DFT results

When CaTi2Bi2O (#123) is calculated with r2SCAN meta-GGA, the energy above the hull (EAH) is 54 meV/atom, the E_coh is 4.44 eV/atom, the N(E_F) is 0.24 per eV per atom, the unenhanced Sommerfeld coefficient γ is 3.48 mJ/(mol K²), the mass density is 7.07 g/cm³ and the ΔH_f (incl. SOC) is -1.280 eV/atom.